* K2SrTa2O7 (I4/mmm), at 6 GPa: r²SCAN lowest optical phonon at the zone centre (negative if imaginary) 70.56 cm⁻¹, mean electronic relative permittivity 3.889, long-wavelength refractive index (mean over directions) 1.972, birefringence (extraordinary less ordinary index) -0.096
* Cs2Pu3O8(SeO3)2 (P-1): r²SCAN+U electrons per atom (filled shells, Cs 5p) 5.9, band centre from the valence band top (filled shells, Cs 5p) -6.63 eV, electrons per atom (filled shells, Pu 6d) 1.5, band centre from the valence band top (filled shells, Pu 6d) -3.72 eV, electrons per atom (filled shells, Pu 5f) 4.8, band centre from the valence band top (filled shells, Pu 5f) -2.02 eV
* BaMg2PtGa (P4/mmm): r²SCAN reflectance (450 nm) 51 %, reflectance (550 nm) 48 %, reflectance (633 nm) 46 %, reflectance (650 nm) 45 %
* Ti-V-Ir compound Ti2V2Ir (I4/mmm), (110)-oriented surface, 8.6 Å slab: r²SCAN density of states within about 0.2 eV of the Fermi level 0.889 states/eV per atom
* Mn-Au compound MnAu5 (Cmmm): HSE lowest optical phonon at the zone centre (negative if imaginary) 59.43 cm⁻¹
* Ti-Au compound TiAu4 (I4/m), uniaxially strained by +1.5% along [100]: HSE calculated band gap 0.00 eV
* CrMnFe (P3m1): r²SCAN states at the Fermi level 0.66 per eV per atom
* TiTaC2 (titanium tantalum carbide) (R-3m): r²SCAN permittivity at 633 nm (ε1) 3.3, permittivity at 633 nm (ε2) 7.1
* Ta-Ru-Ni-Cu compound TaRuNiCu (Pmmm), ε_biax = -2.4% in the (001) plane, all other strains zero: HISS lowest optical phonon at the zone centre (negative if imaginary) 134.0 cm⁻¹
* La3Fe2Cr2CmO12 (Pmm2): r²SCAN+U electron density of states mass 18 m_e, effective density of conduction states at 300 K 2e+21 per cm³, distance to the next conduction band of its spin 0.00 eV, hole mass 4.7 m_e, hole density of states mass 6.8 m_e, effective density of valence states at 300 K 4.4e+20 per cm³
* BaLa2F8 (barium lanthanum fluoride) (C2/m): r²SCAN mean phonon frequency (Ba) 106 cm-1, mean phonon frequency (La) 138 cm-1, mean phonon frequency (F) 247 cm-1
* Mn-Fe compound Mn3Fe (Cmcm): r²SCAN states at the Fermi level per eV per atom of its element (Mn 3d) 0.38, states at the Fermi level per eV per atom of its element (Fe 3d) 0.81
* RbK2CeCl6 (rubidium potassium cerium chloride) (P21/c): r²SCAN+U site moments (Ce) 0.99 μB
* Pt_Co at the A-type CoSi2(111)/Si(111) interface, 1.95×10¹⁴/cm²: r²SCAN (remark: another sort of site lies lower; an idealized interface; this method failed its lab check) electron barrier 0.25 eV, hole barrier 0.52 eV
* Rb2Cu2HfTe4 (rubidium copper hafnium telluride) (C222): r²SCAN+rVV10 electron effective mass 0.55 m_e
* PbCeV2O8 (lead cerium vanadium oxide) (I-4m2): r²SCAN electron mass (along c) 16 m_e
* Dy4CoCd (F-43m): r²SCAN reflectance (450 nm) 60 %, reflectance (550 nm) 54 %, reflectance (633 nm) 52 %, reflectance (650 nm) 53 %
* α-Dy2S3, T = 300 K: r²SCAN frequency below which heat is carried in 100 nm grains (50%) 64 cm-1, frequency below which heat is carried in 100 nm grains (90%) 137 cm-1
* BaRuGaP (P4/nmm): r²SCAN unscreened plasma energy of free electrons 4.68 eV, least unscreened plasma energy over polarisations 1.01 eV, lowest plasmon 10.50 eV, plasmonic quality −ε1/ε2 at 633 nm 0.47, sunlight absorbed by an opaque piece 43 %, daylight through a 10 nm film 43 %
* In4Se3S (Pmn21): r²SCAN+rVV10 hole density of states mass 2.0 m_e, effective density of valence states at 300 K 6.9e+19 per cm³, distance to the next valence band 0.00 eV
* Cd3BeTe4 (cadmium beryllium telluride) (I-42m): r²SCAN and r²SCAN+rVV10 (remark: signs depend on the cell's orientation) electrons' part of the Pockels coefficient (r41) 3.32 pm/V, electrons' part of the Pockels coefficient (r63) 3.24 pm/V
* YZrFe4Si4 (yttrium zirconium iron silicide) (P4/mmm): r²SCAN reflectance (450 nm) 42 %, reflectance (550 nm) 48 %, reflectance (633 nm) 51 %, reflectance (650 nm) 51 %
* CsIn2CrF6 (cesium indium chromium fluoride) (Pnnm): r²SCAN+U Curie Weiss temperature -0.057 K
* Os2Nb4N3 (R3m): DFT-LDA shear modulus 120 GPa, Young's modulus 322 GPa